Crystal & Space group & Method & Dynamical stabilization temperature (SCPH, r2SCAN-corrected potential) [K] & Lattice anharmonicity σ at 600 K (SCPH with an r²SCAN-corrected force field, zero-point effects omitted) & Lowest static phonon frequency among unit-cell-doubling modes at 600 K from SCPH using an r²SCAN-corrected interatomic potential [1/cm] & Static frequency of the lowest-lying zone-centre optic mode at 600 K by SCPH with an interatomic potential corrected to the r2SCAN level [1/cm] & Lowest static phonon frequency in the supercell at 600 K (SCPH, r2SCAN-corrected potential) [1/cm] & S$_{vib}$ (600 K, SCPH, r2SCAN-corrected MLIP) [J/(mol K)] \\
\hline
orthorhombic Cd$_{3}$Pb$_{2}$O$_{7}$ & Cmc2$_{1}$ & self-consistent phonons (a learned potential corrected by r2SCAN, on DFT's structure as the potential relaxed it when warm) & 380 & 0.37 & 31 & 39 & 31 & 505 \\